Computed values

P63/mmc Ti(10-10) on R-3m Cs2O(0001)
functional: r²SCAN+rVV10 with HSE06 band edges
remark: this method failed a lab check: a barrier's change between two metals on one substrate
electron barrier: 1.69 eV
hole barrier: 0.574 eV

ZrN/ZnSe (110) Schottky contact
functional: r²SCAN with HSE06 band edges
remark: this method failed a lab check: a barrier's change between two contacts on one III–V crystal; this method failed a lab check: a barrier's change between two nitrides or other such compounds on Si or Ge
electron barrier: 0.274 eV
hole barrier: 2.02 eV

Pd (111)/LiCl (001) (rock salt structure) interface
functional: r²SCAN+rVV10 with HSE06 band edges
electron barrier: 4.30 eV

a-Zr0.9Dy0.1O1.95/GaN insulator-semiconductor interface
functional: r²SCAN with hybrid band edges
remark: a learned potential made the glass; this method failed a lab check: barrier for electrons; 4f levels left out
electron barrier: 1.257 eV

Fm-3m VH2 (111)/R-3c LaAlO3 (0001) interface
functional: r²SCAN+rVV10 with HSE06 band edges
remark: this method failed a lab check: a barrier's change between two metals on one substrate
electron barrier: 0.39 eV
hole barrier: 4.86 eV

Nb (110) contact to monolayer antimonene
functional: r²SCAN+rVV10 with HSE06 band edges
remark: this method failed a lab check: a barrier's change between two contacts, against spectra
electron barrier: 0.767 eV
hole barrier: 0.702 eV

a-BInO3/4H-SiC insulator-semiconductor interface
functional: r²SCAN with hybrid band edges
remark: a learned potential made the glass; this method failed a lab check: barrier for electrons
electron barrier: -1.116 eV

Pbam Y4C5 (110)/Fd-3m Si (111) interface
functional: r²SCAN+rVV10 with HSE06 band edges
remark: this method failed a lab check: a barrier's change between two metals on one substrate
electron barrier: 0.631 eV
hole barrier: 0.484 eV

Sn(100) on LaAlO3(10−14) (rhombohedral perovskite structure)
functional: r²SCAN+rVV10 with HSE06 band edges
electron barrier: 1.48 eV

Na/InGaAs2 (001) Schottky contact
functional: r²SCAN with HSE06 band edges
remark: this method failed a lab check: a barrier's change between two contacts on one III–V crystal; this method failed a lab check: a barrier's change between two nitrides or other such compounds on Si or Ge
electron barrier: -0.268 eV
hole barrier: 0.786 eV

V/InAlAs2 (110) Schottky contact
functional: r²SCAN with HSE06 band edges
remark: this method failed a lab check: a barrier's change between two contacts on one III–V crystal; this method failed a lab check: a barrier's change between two nitrides or other such compounds on Si or Ge
electron barrier: 0.34 eV
hole barrier: 1.02 eV

NbGa3/ZnO (10-10) Schottky contact
functional: r²SCAN with HSE06 band edges
remark: this method failed its lab check
electron barrier: -0.09 eV
hole barrier: 2.59 eV

I4/mmm TiH2 (101)/Pbam PbZrO3 (100) interface
functional: r²SCAN+rVV10 with HSE06 band edges
remark: this method failed a lab check: a barrier's change between two metals on one substrate
electron barrier: 1.36 eV
hole barrier: 2.18 eV

Pnma NiSi(111) on P63/mmc InGaO3(10-10)
functional: r²SCAN+rVV10 with HSE06 band edges
remark: this method failed a lab check: a barrier's change between two metals on one substrate
electron barrier: 0.14 eV
hole barrier: 3.16 eV

In (101)/ZrO2 (−111) (baddeleyite structure) interface
functional: r²SCAN+rVV10 with HSE06 band edges
electron barrier: 1.08 eV

Er3Si5/Si (100) Schottky contact, with interfacial In
functional: r²SCAN with HSE06 band edges
remark: this method failed its lab check; 4f levels left out
electron barrier: 0.19 eV
hole barrier: 0.93 eV